Simulation summary

* Li₂HgSiS₂Se₂ [Fmm2, No. 42]: PET-MAD-S 1.6 (machine-learned potential) conventional cell volume (Z = 4) 714.8 Å³
* Si₃Ge₅ [Pmm2, No. 25]: GFN1-xTB (tight binding) conventional cell volume 187.3 Å³, number of formula units Z 1
* Na4Hg2SbAs [Amm2]: DFT-PBE conventional cell volume 427.0 Å³, number of atoms in the cell 16, volume per atom 26.69 Å³
* SrRuO3 [Imma]: DFT-PBE conventional cell volume 248.2 Å³, number of formula units Z 4
* Ag₄Zn₈Ge [Pmm2, No. 25]: DFT (r2SCAN) conventional cell volume (13 atoms) 210.9 Å³
* YCuZnGe2 [I4mm]: PET-OMat-S (machine-learned potential) conventional cell volume (Z = 2) 183.7 Å³
* InYTeSe [Ima2, No. 46]: DFT (r2SCAN) conventional cell volume (Z = 4) 484.0 Å³
* PbCu₃Te₂Se₂ [Fmm2, No. 42]: DFT (r2SCAN) conventional cell volume (32 atoms) 821.0 Å³
* CaPt₂GaSi [I4mm, No. 107]: DFT-PBEsol conventional cell volume 175.2 Å³, number of formula units Z 2
* C20H36N4O4P2S4 [P-1]: r2SCAN+rVV10 conventional cell volume (Z = 1) 696.5 Å³
* Y8FeGa2 [C2/m]: MACE-MPA-0 (machine-learned potential) conventional cell volume (22 atoms) 577.4 Å³
* B2 ruthenium aluminide: DFT-PBEsol conventional cell volume 26.45 Å³, number of formula units Z 1
* spinel zinc silicate: DFT (r2SCAN) conventional cell volume 540.0 Å³, number of atoms in the cell 56, volume per atom 9.642 Å³
* LiSrYMg₃N₄ [C2/m, No. 12]: DFT (r2SCAN) conventional cell volume (Z = 4) 527.2 Å³, volume per atom 13.18 Å³
* BiSeBr (bismuth selenobromide) [Pnma, No. 62]: PBE+D3(BJ) conventional cell volume (12 atoms) 350.4 Å³, volume per atom 29.20 Å³
* Cs2K2BeP2 [R-3m]: r2SCAN+rVV10 conventional cell volume (hexagonal axes) 748.4 Å³, number of atoms in the cell 21, volume per atom 35.64 Å³
* Co₄NiPtGa₆ [I4/mmm, No. 139]: hybrid DFT (HSE06) conventional cell volume 291.6 Å³, number of atoms in the cell 24
* Be₂SeS [P-4m2, No. 115]: r2SCANh conventional cell volume 62.84 Å³, number of formula units Z 1
* BaSrMg₂Bi₄ [I4mm, No. 107]: r2SCAN+rVV10 conventional cell volume 523.8 Å³, number of atoms in the cell 16
* TaNbO₂Cl₄ [Cm, No. 8]: r2SCAN+rVV10 conventional cell volume 319.2 Å³, number of atoms in the cell 16
* LiCr₂O₄ [C2/m, No. 12]: PBE+U conventional cell volume 145.3 Å³, number of atoms in the cell 14
* VCoNiAl [F-43m, No. 216]: DFT (r2SCAN) conventional cell volume 191.7 Å³, number of atoms in the cell 16
* RbKGa₂Cl₈ [R-3, No. 148]: r2SCAN+rVV10 conventional cell volume (hexagonal axes, 36 atoms) 1041 Å³
* Zr₃TiN₄ [Imma, No. 74]: DFT-PBEsol conventional cell volume (32 atoms) 360.8 Å³
* InAl₃P₂Sb₂ [R3m, No. 160]: AM05 conventional cell volume (hexagonal axes) 624.8 Å³, number of formula units Z 3
* L12 Au₃Cu: DFT (LDA) conventional cell volume 60.83 Å³, number of formula units Z 1, volume per atom 15.21 Å³
* Sr₁₈BiV₁₁O₄₈ [Cm, No. 8]: DFT (r2SCAN) conventional cell volume (156 atoms) 2228 Å³
* Cd₂MgS₂Te [P3m1, No. 156]: DFT (LDA) conventional cell volume (6 atoms) 156.9 Å³
* Ag₂PbO₂ (silver plumbite) [C2/c, No. 15]: vdW-DF2 conventional cell volume 420.7 Å³, number of formula units Z 4
* GdU₂O₆ [Imm2, No. 44]: r2SCAN+U conventional cell volume 239.2 Å³, number of atoms in the cell 18
* HfSn₃SSe₇ [P3m1, No. 156]: DFT (LDA) conventional cell volume 288.7 Å³, number of atoms in the cell 12, volume per atom 24.06 Å³
* Na6O2BrCl [Fm-3m]: PW91 conventional cell volume 771.9 Å³, number of formula units Z 4